Calculated properties

FeCo4In5 in No. 123; r²SCAN (remark: doubtful: it includes the strain energy of another functional's geometry); formation energy: 0.2 eV per atom
TaNb2Cr2N5 in No. 44, at a pressure of 10 GPa; HSE; density of states within about 0.2 eV of the Fermi level: 0.278 states/eV per atom; spin polarisation near the Fermi level: -13.96 %; largest spin moment on one atom: 2.497 μB
platinum; r²SCAN; density of states within about 0.2 eV of the Fermi level: 1.746 states/eV per atom; mean Fermi velocity: 4.385 10⁵ m/s; Drude plasma energy (mean over directions): 8.883 eV; resistivity times mean free path, ρλ (mean over directions): 3.588 10⁻¹⁶ Ω m²; vs observed: plasma energy 5.15 eV (fcc, optical)
Pt3Ga5 in No. 186, spin-paired calculation; r²SCAN; volume: 17 Å³ per atom